DFT results

| compound | symmetry | system | functional | result |
|---|---|---|---|---|
| tetragonal LaIr2Zn4 | P4_2/mnm | - | r2SCAN | imaginary dielectric function ε2 (interband only) at 0.5 eV 31; imaginary dielectric function ε2 (interband only) at 0.75 eV 40; imaginary dielectric function ε2 (interband only) at 1 eV 33; imaginary dielectric function ε2 (interband only) at 1.25 eV 33; imaginary dielectric function ε2 (interband only) at 1.5 eV 30; imaginary dielectric function ε2 (interband only) at 2 eV 25 |
| tetragonal ordered BaZr0.125Ti0.875O3 | I4mm | migration of the O vacancy, ion charge: -2, path: the easiest | HSE06 on a learned potential's paths | migration barrier 0.66 eV |